Calculated properties

At the HSE06 level, NaLiSc2S4 (space group #156) (at 4 GPa) shows a change in cell volume of -5.973 %.

According to r2SCAN, CaScCu2 (space group #123) has a size of the Sc NMR quadrupolar coupling C_Q of 11.3 MHz, a max. NQR freq. (Sc) of 2.43 MHz, a Cu-site V_zz of -2.28 ×10²¹ V/m², a Cu quadrupolar asymmetry parameter η_Q of 0.00, a size of the Cu NMR quadrupolar coupling C_Q of 12.1 MHz and a max. NQR freq. (Cu) of 6.06 MHz.

At the HSE06 + spin-orbit coupling level, electrons in Ge2SeS (space group P21/m) shows a thermoelectric power at room temperature and a carrier density of 1e+18 cm⁻³ of -590 uV/K, a thermoelectric power at room temperature and a carrier density of 1e+19 cm⁻³ of -393 uV/K, a thermoelectric power at room temperature and a carrier density of 1e+20 cm⁻³ of -199 uV/K and a thermoelectric power at room temperature and a carrier density of 1e+21 cm⁻³ of -46 uV/K.

According to HSE06, Zn2TaN3 (space group #157) has a formation energy per atom of -0.49 eV per atom.

At the r2SCAN shifted to the HSE06 gap + spin-orbit coupling level, Rb2HfI2Cl4 (space group #139) shows a photon energy hν at the 1 per micron onset of direct absorption of 3.88 eV, a computed optical absorption onset relative to E_g of 0.12 eV, a photon energy hν at the 10 per micron onset of direct absorption of 4.12 eV, a direct contribution to the absorption coefficient at 589 nm of 0.00 per μm and a theoretical maximum power conversion efficiency of a 0.5 μm thick solar cell from direct absorption of 0.2 %.

At the r2SCAN+rVV10 level, YGe(010) [Cmcm] on a WP2(111) [Cmc21] substrate shows an ideal work of separation (W_sep) of 2.61 J/m^2, a shortest nearest-neighbor distance across the interface of 2.49 Å and a ΔΦ (YGe relative to WP2) of -0.21 eV.

According to r2SCAN+rVV10, AuSn4(010) [Ccce] on an ErAuSn(100) [F-43m] substrate has a shortest nearest-neighbor distance across the interface of 2.88 Å and an interfacial dipole shift of 0.66 eV.

According to r2SCAN+rVV10, K4Np3PuS8 (space group #166) has an electron occupation of the 3p subshell per potassium atom of 6.0, an occupied K 3p band center relative to the valence band maximum of -14.63 eV, an electron occupation of the 6d subshell per neptunium atom of 1.9, an electron occupation of the 5f subshell per neptunium atom of 4.2, an occupied Np 5f band center relative to the valence band maximum of -0.74 eV and an electron occupation of the 6d subshell per plutonium atom of 2.0.

According to HSE06, RbLiNbF6 (space group #163) has a computed energy gap of 2.44 eV.

According to r2SCAN, Ca3Hg2P4 (space group #12) has a formation energy per atom of -0.80 eV per atom.

At the r2SCAN level, Ba4SbCl5 (space group #71) shows a bulk modulus K of 26 GPa.

At the r2SCAN+D3(BJ) level, a free-standing 2D crystal of GeSbTe (space group #52) (2 layers) shows a cleaving energy of 0.33 J/m^2.

At the r2SCAN level, Y2O2Se (space group #164) shows an electron Fröhlich coupling constant of 1.61, an electron polaron stabilization energy of 89 meV, an electron effective mass including polaronic renormalisation of 0.88 m0, a Fröhlich α (holes) of 1.96, an E_b (hole polaron) of 109 meV and a m* (hole polaron) of 1.3 m0.

At the PBEsol level, Mg2Hf3TiO10 (space group #8) (remark: doubtful) shows an electron band mass of 5.42 m0.

According to SevenNet-l3i5 (machine-learned potential), RbBrF (space group #139) has a cell volume per atom of 28.6 Å^3/atom.

At the r2SCAN+rVV10 level, Tl2SrNb2O7 (space group #12) shows a Tl-site V_zz of -10.7 ×10²¹ V/m², a Tl quadrupolar asymmetry parameter η_Q of 0.60, a Sr-site V_zz of 1.21 ×10²¹ V/m², a Sr quadrupolar asymmetry parameter η_Q of 0.26, a size of the Sr NMR quadrupolar coupling C_Q of 8.94 MHz and a max. NQR freq. (Sr) of 1.48 MHz.